Calculations on a Ti3In(111) slab (#221) (thickness t = 9.5 Å) with HSE06 yield a density of states within about 0.2 eV of the Fermi energy of 0.886 states/eV per atom.
Calculations on hexagonal close-packed Ti (uniaxial [1-100] strain of -1.6%) with HSE06 yield a density of states within about 0.2 eV of the Fermi energy of 0.555 states/eV per atom and a Fermi-surface average of v_F of 4.230 10⁵ m/s.
Calculations on NbMo7 (#65) with HISS yield a density of states within about 0.2 eV of the Fermi energy of 0.412 states/eV per atom.
Calculations on InAl3N3As (#160) ((0001) biaxial strain, ε_∥ = +1.5%, ε_⊥ = 0) with HSE12s+SOC yield a density of states within about 0.2 eV of the Fermi energy of 0.076 states/eV per atom, a strain energy of 6.346 meV per atom and an avg. in-plane stress (+ = tension) of 4.487 GPa.
With LDA, we obtain for CaLaNi2Si4 (#38) (+2% biaxial strain parallel to (100)) a density of states within about 0.2 eV of the Fermi energy of 0.441 states/eV per atom.
Calculations on ZrNb3C2P2 (P3m1) (on the lattice of TiNb3C2P2) with BEEF-vdW yield a density of states within about 0.2 eV of the Fermi energy of 0.242 states/eV per atom.
Calculations on NiPt2Ge2 (#127) (at 5 gigapascals) with r2SCAN yield a density of states within about 0.2 eV of the Fermi energy of 0.206 states/eV per atom.
With HSE06, we obtain for PtCu6Pb (#187) (remark: doubtful: the k-mesh, or the interpolation on it, may be too coarse) a density of states within about 0.2 eV of the Fermi energy of 0.183 states/eV per atom.
Calculations on Ni4Ru3Al (#47) ((001) biaxial strain, ε_∥ = +1.5%, ε_⊥ = 0) with PBEsol yield a density of states within about 0.2 eV of the Fermi energy of 1.213 states/eV per atom, a strain energy of 8.573 meV per atom and an avg. in-plane stress (+ = tension) of 7.631 GPa.
Calculations on Mo6SiAs (Pm-3) with r2SCAN yield a density of states within about 0.2 eV of the Fermi energy of 0.468 states/eV per atom.
With r2SCAN, we obtain for Cu6MgAl (#225) a density of states within about 0.2 eV of the Fermi energy of 0.289 states/eV per atom.
With r2SCAN, we obtain for MoTi3Si4 (#25) a density of states within about 0.2 eV of the Fermi energy of 0.447 states/eV per atom.
Calculations on SrCaLa2Au (P4/mmm) (on the lattice of SrCaLa2Rh) with vdW-DF-cx yield a density of states within about 0.2 eV of the Fermi energy of 1.363 states/eV per atom.
Calculations on TiRh4Al3 (#123) with r2SCAN yield a density of states within about 0.2 eV of the Fermi energy of 0.490 states/eV per atom.
With PBEsol, we obtain for MnCoNiIn (#216) a density of states within about 0.2 eV of the Fermi energy of 0.447 states/eV per atom, a Fermi-surface average of v_F of 4.620 10⁵ m/s, a spin polarization around the Fermi energy of 2.95 %, a G_VRH of 70.29 GPa, a polycrystalline Young's modulus (Hill) of 184.9 GPa and a C11 of 216.6 GPa.
With HSE06, we obtain for a (110) thin film of AuCu2Zn (~9 Å slab cut parallel to {101} of the tetragonal parent structure, with Ag occupying the outermost Au sites) (remark: doubtful) a density of states within about 0.2 eV of the Fermi energy of 0.244 states/eV per atom.
Calculations on Mn2CoZn (#99) with LDA yield a density of states within about 0.2 eV of the Fermi energy of 1.345 states/eV per atom, a Fermi-surface average of v_F of 1.501 10⁵ m/s, a spin polarization around the Fermi energy of -18.17 % and a highest spin magnetic moment among all atomic sites of 3.571 μ_B.
Calculations on Mg4ZnGa (#123) with r2SCAN yield a density of states within about 0.2 eV of the Fermi energy of 0.358 states/eV per atom.
With LDA, we obtain for VRh8 (I4/mmm) (at 3 GPa) a density of states within about 0.2 eV of the Fermi energy of 1.088 states/eV per atom.
With PBEsol, we obtain for Au2AgCu2Sn (#115) a density of states within about 0.2 eV of the Fermi energy of 0.369 states/eV per atom, a C11 of 96.88 GPa, a C12 of 101.9 GPa, a C13 of 98.63 GPa, a C33 of 157.5 GPa and a C44 of 24.48 GPa.
Calculations on RuPtNi4 (C2/m) with PBEsol yield a density of states within about 0.2 eV of the Fermi energy of 1.859 states/eV per atom.
With PBEsol, we obtain for the (10-10) surface of Y3CBi (P63/mmc) (17.5 Å film) a density of states within about 0.2 eV of the Fermi energy of 1.014 states/eV per atom.
With LDA, we obtain for Lu2Mn3NiSn4 (#21) a density of states within about 0.2 eV of the Fermi energy of 0.908 states/eV per atom, a spin polarization around the Fermi energy of -23.81 % and a highest spin magnetic moment among all atomic sites of 2.627 μ_B.
With WC, we obtain for TaPt (#123) a density of states within about 0.2 eV of the Fermi energy of 0.566 states/eV per atom and a Fermi-surface average of v_F of 6.215 10⁵ m/s.
With HSE06, we obtain for the (100) surface of Zr2MoGe2 (P4/mbm) (6.8 Å film) a density of states within about 0.2 eV of the Fermi energy of 0.781 states/eV per atom.
With r2SCAN, we obtain for NbW6Al (#123) (+2.4% biaxial strain parallel to (001)) a density of states within about 0.2 eV of the Fermi energy of 0.761 states/eV per atom, a strain energy of 20.58 meV per atom and an avg. in-plane stress (+ = tension) of 8.279 GPa.
Calculations on HfFeAl5 (#123) (-2.4% biaxial strain parallel to (110)) with PBEsol (remark: doubtful: the average over energy may be far from the value at the Fermi level itself, and can even change the other way) yield a density of states within about 0.2 eV of the Fermi energy of 0.386 states/eV per atom.
With r2SCAN, we obtain for CaInF6 (#225) (remark: doubtful: the average over energy may be far from the value at the Fermi level itself, and can even change the other way) a density of states within about 0.2 eV of the Fermi energy of 1.744 states/eV per atom.
Calculations on Co3Si (P63/mmc) (+3% uniaxial strain along [1-100]) with r2SCAN yield a density of states within about 0.2 eV of the Fermi energy of 0.955 states/eV per atom, a strain energy of 10.54 meV per atom and an axial stress under uniaxial loading (tensile positive) of 10.76 GPa.
Calculations on CuSnS3 (R-3) (-2.25% uniaxial strain along [0001], other dimensions held) with HSE06+D3(BJ) yield a density of states within about 0.2 eV of the Fermi energy of 0.506 states/eV per atom.
Calculations on LaPb2 (#141) with r2SCAN yield a density of states within about 0.2 eV of the Fermi energy of 0.527 states/eV per atom.
With PBEsol, we obtain for Sc2SbS (#166) a density of states within about 0.2 eV of the Fermi energy of 0.471 states/eV per atom and a Fermi-surface average of v_F of 4.754 10⁵ m/s.